First-principles data

With r²SCAN, we obtain for tetragonal SmCoAsO (P4/nmm) a K<sub>0</sub> of 107 GPa.